Compound  Space group  System  Method  Remark  Result
AgGaO2Sn  P-1, no. 2  -  r2SCAN+rVV10  -  formation enthalpy -1.3 eV atom⁻¹
Ag4Au2Pd  Cmmm, no. 65  -  r2SCAN meta-GGA  -  unscreened free-carrier plasma energy ħω_p 6.72 eV; lowest of the three principal unscreened plasma energies 4.93 eV; plasmonic quality factor −ε1/ε2 at 633 nm 1.0; solar absorptivity of the opaque material 29 %; fraction of daylight transmitted by a 10-nm-thick film 41 %; hyperbolic bandwidth 0.00 eV
stannite Cu2GeHgS4  -  Ge vacancy  r2SCAN with HSE06 band edges  further charges may be stable  number of unpaired electrons (q = +2) 0.00; number of unpaired electrons (q = 0) 0.00; number of unpaired electrons (q = -2) 2
CCdN2  R-3m, no. 166  +1.5% [11-20] uniaxial strain  r2SCAN meta-GGA  without LO-TO splitting  highest phonon wavenumber at q = 0 (without LO–TO splitting) 2037 cm^-1
GaScTa  P4/nmm, no. 129  -  SCAN  -  density of states within about 0.4 eV of the Fermi energy 0.634 states/eV per atom
InO12P2STa  Cc, no. 9  Ta-on-In antisite defect  HSE06 hybrid DFT  further charges may be stable  (2+/+) CTL above the VBM 3.72 eV; (2+/+) CTL below the CBM 1.32 eV
L12 AlPt3  -  -  GGA-PBEsol  -  density of states within about 0.2 eV of the Fermi energy 0.656 states/eV per atom; average band velocity magnitude at EF 3.866 10⁵ m/s
CoCu3  Cmmm, no. 65  -  HISS  -  net magnetic moment μ 0.5 μB/atom